DFT results

| Crystal | Symmetry | Functional | Remark | Result |
|---|---|---|---|---|
| Pd3Ni3Zn2N2 | P4mm | DFT (PBE) | - | unit cell volume 124.8 Å³; number of atoms in the cell 10 |
| Mg2Zr5C3N3 | R3m | r2SCAN meta-GGA | - | unit cell volume (hexagonal axes, Z = 3) 519.1 Å³ |
| intermetallic Pd2In3 | P-3m1 | DFT (PBE) | - | unit cell volume (5 atoms) 103.6 Å³ |
| Li2PbUO6 | R3 | r2SCAN meta-GGA | - | unit cell volume (hexagonal axes) 364.5 Å³; number of formula units Z 3 |
| intermetallic CrWCu8 | P2/m | r2SCAN+rVV10 | - | unit cell volume (Z = 1) 119.0 Å³ |
| intermetallic Ru2PtCuAl4 | C222 | DFT (PBEsol) | - | unit cell volume 217.0 Å³; number of atoms in the cell 16 |
| LuBiC3N6 | R3 | MACE-MPA-0 (machine-learned potential) | - | unit cell volume (hexagonal axes) 532.3 Å³; number of atoms in the cell 33; volume per atom 16.13 Å³ |
| RbK4CuO2S | P4/mmm | HSE06 hybrid DFT | - | unit cell volume 247.0 Å³; number of formula units Z 1 |
| Zn2Cd2SSe2Te | Amm2 | DFT (PBEsol) | - | unit cell volume 409.0 Å³; number of formula units Z 2 |
| thallium zinc tin selenide Tl2ZnSnSe4 | I-42m | r2SCAN+rVV10 | - | unit cell volume (Z = 2) 428.5 Å³ |
| calcium manganese ruthenium germanide Ca2MnRuGe2 | P4/nmm | r2SCAN meta-GGA | - | unit cell volume 252.7 Å³; number of formula units Z 2; volume per atom 21.06 Å³ |
| intermetallic ScPtCuZn | F-43m | SCAN+rVV10 | - | unit cell volume 238.3 Å³; number of formula units Z 4 |
| Co2Ni2PdPt5Cu6 | P1 | PET-OMat-S (machine-learned potential) | - | unit cell volume 209.9 Å³; number of atoms in the cell 16 |
| CuAsTe | P-3m1 | r2SCAN meta-GGA | - | unit cell volume (Z = 2) 149.6 Å³; volume per atom 24.93 Å³ |
| intermetallic Ti2W7 | P-3m1 | optPBE-vdW | - | unit cell volume (9 atoms) 145.0 Å³ |
| double perovskite LiLa2RuO6 | - | PET-OMat-S (machine-learned potential) | not the ground state | unit cell volume (20 atoms) 252.1 Å³ |
| RbPbBrCl2 | P4/mbm | r2SCAN+rVV10 | - | unit cell volume 345.3 Å³; number of atoms in the cell 10 |
| GaAl4PAs4 | R3m | GFN1-xTB (tight binding) | - | unit cell volume (hexagonal axes) 659.7 Å³; number of formula units Z 3 |
| intermetallic NiAuIn | Imma | MACE-MPA-0 (machine-learned potential) | - | unit cell volume 227.4 Å³; number of formula units Z 4 |
| Ba4Zr3O10 | I4/mmm | r2SCAN meta-GGA | - | unit cell volume 535.2 Å³; number of formula units Z 2 |
| C18H12Cl2MnN6 | P-1 | r2SCAN+rVV10 | - | unit cell volume (78 atoms) 860.3 Å³; volume per atom 11.03 Å³ |
| WSi3O8 | Immm | r2SCAN meta-GGA | - | unit cell volume (Z = 2) 209.4 Å³ |
| Pb2Hg2SeSTe2 | Pmm2 | SevenNet-0 (machine-learned potential) | - | unit cell volume 299.6 Å³; number of formula units Z 1; volume per atom 37.45 Å³ |
| CuIn2GeO6 | C2/m | r2SCAN meta-GGA | - | unit cell volume (Z = 2) 259.2 Å³ |